Calculated properties

formula, symmetry, system, method, remark, result
"MoSe2, doped with 10^19.3 cm⁻³ Nb, grown at 800 °C with anion share 0.75", -, -, VASP (PBEsol), -, log10 hole carrier concentration (cm-3) 18.85; solute supersaturation Δμ -0.826 eV
CoPaSbAs, "P4/nmm, #129", -, DFT-PBE, -, formation energy from the elements -0.65 eV atom⁻¹
TiK2O2F2, "Imm2, #44", -, r²SCAN+rVV10, -, net spin moment 0.00 μ_B/atom
Pt6NbGd, "Fm-3m, #225", -, DFT (r2SCAN), the magnetic order is undecided, net spin moment 0.87 μ_B/atom
ScTaO4, Cmc21, at 5 GPa, DFT-PBEsol, doubtful, hole effective mass (harmonic mean over directions) 1.538 m₀
L12 Co3Ta, -, uniaxial [001] strain of +2%, DFT-PBEsol, -, phonon-limited basal-plane resistivity at room temperature 12.48 μΩ cm; e-ph resistivity at room temperature (I ∥ c) 12.24 μΩ cm; λep 0.189; electronic mean free path ℓ at room temperature 8.955 nm
BAlP2, "P-4m2, #115", -, HSE06@PBE, -, computed minimum direct energy gap 1.488 eV
NbTa, "P4/nmm, #129", -, PET-OMAD-S (machine-learned potential), -, minimum optical phonon frequency ω_min at the Γ point (imaginary modes negative) 97.08 cm^-1